formula	space group	functional	CV at 50 K [J/(mol K)]	CV at 100 K [J/(mol K)]	CV at 200 K [J/(mol K)]	CV at 298 K [J/(mol K)]	CV at 600 K [J/(mol K)]	CV at 1000 K [J/(mol K)]	experiment
PtP2S6	C2, #5	r2SCAN+rVV10	38.7	94.5	158.4	187.2	213.3	220.5	-
tetragonal lanthanum oxyfluoride (LaOF)	P4/nmm, #129	r²SCAN	12.0	33.3	56.4	65.1	72.0	73.8	-
KNaSmNbO5	P4/nmm, #129	r²SCAN	37.8	90.0	151.2	180.9	210.6	219.6	-
KV(SO4)2	R-3	r2SCAN+U	40	91	155	196	257	282	-
MnZrSnO6	P4_2nm, #102	r2SCAN+U	17.1	57.6	126.9	166.5	206.1	217.8	-
elpasolite Cs2NaScF6	-	r²SCAN	67	139	202	225	243	247	-
InSbS	C2/m, #12	r2SCAN+rVV10	29.1	50.1	66.3	70.8	73.8	74.4	-
Ti7SiN8	Fm-3m, #225	r²SCAN	16	86	218	291	366	387	-
manganese silicon telluride (Mn3Si2Te6)	P-31c, #163	r2SCAN+rVV10	121	196	243	258	271	273	-
Ni2HfSnO6	R3	r2SCAN+U	23	73	152	192	232	243	-
BaMg2S3	Immm	r²SCAN	35.4	81.6	123.6	136.8	146.4	148.2	-
Ba2GaSbO6	Fm-3m, #225	r²SCAN	33	95	171	205	236	244	-
Ba3NbF10	Cmcm, #63	r²SCAN	74	167	269	307	337	344	-
Ba3Cu2Sc2O5S2	I4/mmm, #139	r²SCAN	91	179	270	305	336	344	-
copper(III) fluoride (CuF3)	Im-3, #204	r²SCAN	10.8	35.6	67.2	81.6	94.4	97.6	-
aluminum sulfide (Al2S3)	Cc, #9	r²SCAN	19.5	48.5	87.0	104.0	119.0	122.5	Al2S3 (P61): heat capacity = 105.06 J/(mol K) (298 K)